Nb12Pd3In in Pmmm by r²SCAN => absorptive part of the interband relative permittivity at 3 eV 15, absorptive part of the interband relative permittivity at 5 eV 11
Eu2Sc2Sn2O in I4/mmm by r²SCAN => absorptive part of the interband relative permittivity at 3 eV 8.7, absorptive part of the interband relative permittivity at 5 eV 6.0
AgGa5Al4 in C2/m by r²SCAN => absorptive part of the interband relative permittivity at 0.5 eV 137, absorptive part of the interband relative permittivity at 0.75 eV 99, absorptive part of the interband relative permittivity at 1 eV 80, absorptive part of the interband relative permittivity at 1.25 eV 65, absorptive part of the interband relative permittivity at 1.5 eV 50, absorptive part of the interband relative permittivity at 2 eV 30
Mg3PdGa3 in C2/m by r²SCAN => absorptive part of the interband relative permittivity at 0.5 eV 93, absorptive part of the interband relative permittivity at 0.75 eV 66, absorptive part of the interband relative permittivity at 1 eV 45, absorptive part of the interband relative permittivity at 1.25 eV 38, absorptive part of the interband relative permittivity at 1.5 eV 30, absorptive part of the interband relative permittivity at 2 eV 25
Co3RuAl4 in P4/mmm by r²SCAN => absorptive part of the interband relative permittivity at 3 eV 9.6, absorptive part of the interband relative permittivity at 5 eV 7.5
Sc3Co2Pt in P4/mmm by r²SCAN => absorptive part of the interband relative permittivity at 3 eV 15, absorptive part of the interband relative permittivity at 5 eV 10
Rh5Ge3 in Pbam by r²SCAN => absorptive part of the interband relative permittivity at 3 eV 12, absorptive part of the interband relative permittivity at 5 eV 9.9
HfTiMoPt in F-43m by r²SCAN => absorptive part of the interband relative permittivity at 0.5 eV 60, absorptive part of the interband relative permittivity at 0.75 eV 55, absorptive part of the interband relative permittivity at 1 eV 37, absorptive part of the interband relative permittivity at 1.25 eV 43, absorptive part of the interband relative permittivity at 1.5 eV 41, absorptive part of the interband relative permittivity at 2 eV 26
VPd3 in P63/mmc by r²SCAN => absorptive part of the interband relative permittivity at 0.5 eV 74, absorptive part of the interband relative permittivity at 0.75 eV 63, absorptive part of the interband relative permittivity at 1 eV 67, absorptive part of the interband relative permittivity at 1.25 eV 34, absorptive part of the interband relative permittivity at 1.5 eV 27, absorptive part of the interband relative permittivity at 2 eV 33
Sc2Pd3Cu3 in Pmmm by r²SCAN => absorptive part of the interband relative permittivity at 0.5 eV 51, absorptive part of the interband relative permittivity at 0.75 eV 21, absorptive part of the interband relative permittivity at 1 eV 26, absorptive part of the interband relative permittivity at 1.25 eV 30, absorptive part of the interband relative permittivity at 1.5 eV 25, absorptive part of the interband relative permittivity at 2 eV 23
BaZn3Al2 in Cmcm by r²SCAN => absorptive part of the interband relative permittivity at 3 eV 15, absorptive part of the interband relative permittivity at 5 eV 4.2
Cu3GeSe2S2 in Fmm2 by r²SCAN => absorptive part of the interband relative permittivity at 0.5 eV 21, absorptive part of the interband relative permittivity at 0.75 eV 6.6, absorptive part of the interband relative permittivity at 1 eV 3.3, absorptive part of the interband relative permittivity at 1.25 eV 1.5, absorptive part of the interband relative permittivity at 1.5 eV 1.2, absorptive part of the interband relative permittivity at 2 eV 4.7
Sc5TiPt6 in Immm by r²SCAN => absorptive part of the interband relative permittivity at 0.5 eV 51, absorptive part of the interband relative permittivity at 0.75 eV 25, absorptive part of the interband relative permittivity at 1 eV 21, absorptive part of the interband relative permittivity at 1.25 eV 18, absorptive part of the interband relative permittivity at 1.5 eV 13, absorptive part of the interband relative permittivity at 2 eV 9.0
Ba2In3Ge2 in C2/m by r²SCAN => absorptive part of the interband relative permittivity at 0.5 eV 65, absorptive part of the interband relative permittivity at 0.75 eV 56, absorptive part of the interband relative permittivity at 1 eV 44, absorptive part of the interband relative permittivity at 1.25 eV 36, absorptive part of the interband relative permittivity at 1.5 eV 29, absorptive part of the interband relative permittivity at 2 eV 21
ZrVCo4 in F-43m by r²SCAN => absorptive part of the interband relative permittivity at 3 eV 16, absorptive part of the interband relative permittivity at 5 eV 8.8
Sr4NiRh3O12 in Im-3m by r²SCAN+U => absorptive part of the interband relative permittivity at 3 eV 2.9, absorptive part of the interband relative permittivity at 5 eV 4.9